{"compound": "bismuth niobium tungsten oxide (Bi3Nb12WO36)", "space_group": "P1, triclinic", "method": "HSE06 hybrid DFT", "calculated bandgap energy [eV]": 1.4}